compound & symmetry & functional & result \\
\hline
SnGeSeTe & Pmn2$_1$ & rev-vdW-DF2 & unit-cell volume 220.7 Å³; number of atoms in the cell 8; volume per atom 27.58 Å³ \\
InMnRbCl$_4$ & P2$_1$/m & r2SCAN+U+rVV10 & unit-cell volume 411.2 Å³; number of formula units Z 2; volume per atom 29.37 Å³ \\
Ta$_2$Sn$_2$ZrScLiO$_{13}$ & P2$_1$ & HSE06 hybrid DFT & unit-cell volume 463.2 Å³; number of formula units Z 2 \\
TaP & I4$_1$md & PET-OMat-S (machine-learned potential) & unit-cell volume 127.4 Å³; number of atoms in the cell 8 \\